r2SCAN+rVV10 gives At2Br (No. 5) a hole eff. mass (b direction) of 1.2 m0, a hole band mass in a direction inclined at 12° to [001] of 1.3 m0 and a m* of holes at 12° from the normal to (100) of 2.4 m0. r2SCAN+U+rVV10 gives MgMn3Cl8 (No. 166) a hole effective mass in the ab plane of 2.7 m0. r2SCAN meta-GGA predicts that Na2CaTiO4 (No. 121) has a hole effective mass in the ab plane of 8.4 m0. r2SCAN meta-GGA predicts that Ba6Cu3N5 (No. 105) has a hole effective mass in the ab plane of 3.0 m0 and a c-axis hole effective mass of 1.7 m0. r2SCAN meta-GGA gives Sr4Nb2O9 (No. 1) a hole mass 2° off [110] of 8.4 m0 and a hole mass 2° off [1−10] of 18 m0. r2SCAN meta-GGA predicts that KY(SO4)2 (No. 147) has a hole effective mass in the ab plane of 7.8 m0 and a c-axis hole effective mass of 18 m0. r2SCAN+rVV10 predicts that K2PbCl4 (No. 55) has a hole eff. mass (b direction) of 0.94 m0, a c-axis hole effective mass of 2.7 m0 and a mh* along a of 3.1 m0. r2SCAN+rVV10 predicts that C12H32S2Si4 (P-1) has a hole eff. mass (b direction) of 1.6 m0. r2SCAN meta-GGA predicts that KMnTeO6 (P312) has a hole effective mass in the ab plane of 1.6 m0 and a c-axis hole effective mass of 21 m0. r2SCAN+rVV10 gives K2SiS3 (No. 2) a hole mass 8° off [11−1] of 2.9 m0, a hole mass 13° off [1−11] of 5.9 m0 and a hole mass 17° off [1−1−1] of 10 m0. r2SCAN meta-GGA predicts that RbK3Sb2O5 (No. 8) has an effective mass of holes at 15° to the a-axis of 3.2 m0, a hole effective mass at 15 degrees from the direction perpendicular to the ab plane of 5.5 m0 and a hole eff. mass (b direction) of 12 m0. r2SCAN+rVV10 predicts that CsGaSe2-mC64 (No. 15) has a hole eff. mass (b direction) of 0.92 m0 and a mh* along a of 0.92 m0. r2SCAN+rVV10 gives C14H10O2 (No. 2) a hole mass 15° off [011] of 5.7 m0 and a hole mass 13° off [01−1] of 10 m0. r2SCAN+rVV10 predicts that K2PbNpCl8 (No. 10) has a m* of holes at 2° from the normal to (100) of 2.1 m0, a hole band mass in a direction inclined at 2° to [001] of 2.3 m0 and a hole eff. mass (b direction) of 6.2 m0. r2SCAN+rVV10 predicts that C24H24MnN6O8S2 (No. 2) has a hole mass 13° off [101] of 0.77 m0, an effective mass of holes at 24° to the a-axis of 8.7 m0 and an effective hole mass along a direction 7 degrees from the crystallographic b axis of 16 m0. r2SCAN+rVV10 predicts that FrCl4 (P1) has a mh* along [110] of 0.40 m0. r2SCAN meta-GGA predicts that Cu2ZnO4 (I41/a) has a hole effective mass in the ab plane of 3.0 m0 and a c-axis hole effective mass of 2.6 m0. r2SCAN+rVV10 gives C12H12O4 (P21) a hole eff. mass (b direction) of 2.2 m0 and a mh* along a of 2.4 m0. r2SCAN meta-GGA gives La3AmO7 (No. 63) a hole eff. mass (b direction) of 3.1 m0, a mh* along a of 4.0 m0 and a c-axis hole effective mass of 4.6 m0. r2SCAN+rVV10 gives Na2TbDyTe4 (No. 10) a mh* along a of 0.37 m0, a hole eff. mass (b direction) of 0.39 m0 and an effective hole mass along the ab-plane normal of 2.3 m0. r2SCAN meta-GGA predicts that Hf2RuPdSb2 (No. 122) has a hole effective mass in the ab plane of 0.55 m0 and a c-axis hole effective mass of 0.53 m0. r2SCAN meta-GGA predicts that Rb2Zn(CO3)2 (No. 12) has a hole eff. mass (b direction) of 0.79 m0 and a mh* along a of 8.7 m0. r2SCAN meta-GGA predicts that SrGeTeO6 (No. 149) has a hole effective mass in the ab plane of 9.2 m0 and a c-axis hole effective mass of 6.4 m0. r2SCAN+rVV10 predicts that C2H3ON5 (No. 11) has a c-axis hole effective mass of 2.8 m0, a hole eff. mass (b direction) of 11 m0 and a hole effective mass perpendicular to the bc plane of 37 m0.